First-principles data

formula	symmetry	system	method	remark	surface ionization energy [eV]	experiment
TlCs(011) slab	Fddd	outermost layer Cs, subsurface Cs and Cs, from the bulk band edges	r2SCAN	-	1.8	-
CuLaTe2(001) slab	P2/m	-	r2SCAN+rVV10	-	5.3	-
TiEuO3Cl(110) slab	C2/m	film thickness 10.7 Å	HSE06	-	7.6	-
ordered Hg0.25Zn0.75S(100) slab	Pmn21	outermost layer S, subsurface 2 Zn, from the bulk band edges	HSE06	-	6.6	-
ScTmO3(01-12) slab	R-3	-	r2SCAN	4f levels left out	5.2	-
Zn2Te3O8	C2/c	(001) surface, ending in O over Te, from the bulk band edges	r2SCAN	-	6.1	-
SrBi2Ta2O9	Aea2	(010) surface, ending in half a plane of O over Ta, from the bulk band edges	HSE06	-	9.4	-
zinc blende AlN(110) slab	-	outermost layer AlN, subsurface AlN, from the bulk band edges	HSE06	-	6.9	AlN (P63mc): surface ionisation energy 9.5 eV (air-exposed epitaxial film, unchanged after sputter and anneal, synchrotron ARUPS)